Computed values

Compound & Space group & Case & Functional & Wavenumber of the lowest-lying optical phonon at the Brillouin zone centre (negative if imaginary) [cm-1] \\
\hline
ordered Hg$_{0.25}$Zn$_{0.75}$S$_{0.5}$Se$_{0.5}$ & Pm & +3% uniaxial deformation along [100], cell otherwise fixed & Stillinger-Weber (force field) & 63.31 \\
SnCu$_3$ & P6$_3$/mmc & (11$\bar{2}$0) biaxial strain, ε = -1.5% & DFT-PBEsol & 82.00 \\
SnPbGe2 & Pmc21 & +1.6% biaxial strain in the (001) plane, other dimensions held & DFT-PBEsol & 26.26 \\
ordered LiNbSe$_{1.5}$S$_{0.5}$ & P3m1 & uniaxially strained by +1.5% along [11$\bar{2}$0] & DFT-r2SCAN & 47.23 \\
Ga$_2$Zn$_2$O$_5$ & R3m & (10$\bar{1}$0) biaxial strain, ε = +1.5% & DFT-PBEsol & 63.86 \\
Cu$_3$RhHf$_2$ & P4mm & P = 16 GPa & DFT-HSE06 & 88.00 \\
PdTe5 & P2/m & +5.4% shear strain between [100] and [010] & PET-OMAD-S (machine-learned potential) & 58.23 \\
Al6TeSe2S3 & P3m1 & - & MACE-MPA-0+D3(BJ) (machine-learned potential) & 19.68 \\